First-principles data

At the PBEsol+DMFT level, Co5 Te6 (R-3, #148) shows an electronic heat capacity coefficient γ of 29.24 mJ/(mol K²). At the PBEsol+DMFT level, TiGe2 (P6222) shows an electronic heat capacity coefficient γ of 3.639 mJ/(mol K²).